Simulation summary

| Compound | Space group | Theory | Result |
|---|---|---|---|
| hexagonal Mg₂PtGa | P6₃/mmc | r2SCAN | electrons per atom (filled shells, Pt 5d) 9.2; band centre from the Fermi level (filled shells, Pt 5d) -3.73 eV; electrons per atom (filled shells, Ga 4s) 1.5; band centre from the Fermi level (filled shells, Ga 4s) -6.68 eV; electrons per atom (filled shells, Ga 4p) 3.0; band centre from the Fermi level (filled shells, Ga 4p) -3.06 eV |
| rhombohedral KBe₂(BO₃)F₂ | R32 | r2SCAN | static permittivity 5.2 |
| hexagonal Ca₃IrN₃ | P6₃/m | r2SCAN | reflectance (450 nm) 19 %; reflectance (550 nm) 21 %; reflectance (633 nm) 19 %; reflectance (650 nm) 20 % |
| monoclinic Mg₄Ag₂Ga₅ | P2/m | r2SCAN | reflectance (450 nm) 78 %; reflectance (550 nm) 82 %; reflectance (633 nm) 82 %; reflectance (650 nm) 82 % |